With r2SCAN meta-GGA, we obtain for KCaH3 in Pnma an electron density of states mass of 0.68 m_e, an effective density of conduction states at 300 K of 1.4e+19 per cm³, a distance to the next conduction band of 0.00 eV, a hole mass of 20 m_e, a hole density of states mass of 23 m_e and an effective density of valence states at 300 K of 2.8e+21 per cm³.
Calculations on HgIn2GeN4 in No. 121 with HSE06 hybrid DFT yield a computed band gap of 0.7 eV.
Calculations on K2HfTe2Cl in No. 194 with r²SCAN+rVV10 (remark: the magnetic order is undecided) yield a largest atomic moment of 0.09 μB, a magnetisation of 0.01 T, a size of the spin polarisation at Fermi level of 17 % and a lead of parallel spins over the best other order of 1 meV per magnetic atom.
Calculations on C8H16BaN4O9S2 in No. 2 with r²SCAN+rVV10 yield an energy above hull of 99 meV/atom, a cohesive energy of 4.59 eV/atom and a density of 2.17 g/cm³.
Calculations on intermetallic TmPdAl in No. 62 with r²SCAN with the coupling to phonons yield a Sommerfeld coefficient γ in r2SCAN, with any correction for spin-orbit coupling of 3.61 mJ/(mol K²).
With r2SCAN meta-GGA, we obtain for ScCo5Zn7 in Imm2 a states at the Fermi level of 0.37 per eV per atom.
With HSE06 with spin–orbit coupling, we obtain for electrons in the conduction band of K3Nb(O2)4 in No. 121 a Seebeck coefficient at 900 K (doping 1e+18 per cm³) of -741 μV/K, a Seebeck coefficient at 900 K (doping 1e+19 per cm³) of -542 μV/K, a Seebeck coefficient at 900 K (doping 1e+20 per cm³) of -344 μV/K and a Seebeck coefficient at 900 K (doping 1e+21 per cm³) of -147 μV/K.
With r²SCAN+rVV10, we obtain for the lanthanum indium antimonide LaInSb2 in No. 123 a nearest neighbours (In–Sb) of 3.34 Å and a nearest neighbours (La–Sb) of 3.34 Å.
Calculations on Vac_{As}[0] in calcium indium arsenide Ca3In2As4 in No. 58 (site 4g at 0.26 0.57 0, As-rich) with r²SCAN+rVV10 yield a unrelaxed formation energy of 2.75 eV and a change of net moment of 1 μB.
With r2SCAN meta-GGA, we obtain for intermetallic Ag6InGa12 in No. 166 a colour CIELAB (L*) of 92, a colour CIELAB (a*) of -1, a colour CIELAB (b*) of 1 and a colour CIELAB (C*) of 1.
Calculations on the indium ruthenium tantalum oxide In2RuTaO8 in No. 13 with r2SCAN meta-GGA yield a largest atomic moment of 1.44 μB, a magnetisation of 0.00 T and a lead of parallel spins over the best other order of -40.6 meV per magnetic atom.
Calculations on Ruddlesden-Popper Sr3Mn2O7 (double counting: following, bands: pbesol, kelvin: 600) with PBEsol+DMFT at 600 K yield a magnetic ions' share of the states at the poorer edge of the gap by DMFT, taken as 0 if there is no gap or a wide band sets it of 59 %.
Calculations on Y2Ru4Ge3P in P4mm with r2SCAN meta-GGA yield a states at the Fermi level per eV per atom of its element (Y 4d) of 0.54, a states at the Fermi level per eV per atom of its element (Ru 4d) of 0.56, a states at the Fermi level per eV per atom of its element (Ge 4s) of 0.027, a states at the Fermi level per eV per atom of its element (Ge 4p) of 0.15 and a states at the Fermi level per eV per atom of its element (P 3p) of 0.12.
With r²SCAN+rVV10, we obtain for the potassium holmium protactinium selenide K2Ho2PaSe6 in No. 12 (remark: 4f levels left out) an energy above hull of 13 meV/atom, a density of 5.42 g/cm³, a net moment without 4f moments of 1 μB per formula unit and a formation energy with spin-orbit coupling of -1.914 eV/atom.
Calculations on intermetallic NbNi2 in No. 71 with GGA-PBEsol yield a lowest optical phonon at the zone centre (negative if imaginary) of 167.0 cm⁻¹.
Calculations on Ga_{Ge}[0] in yttrium gallium germanide YGaGe in No. 156 (24-atom cell) with r2SCAN meta-GGA yield a density of states within about 0.4 eV of the Fermi level of 0.188 states/eV per atom.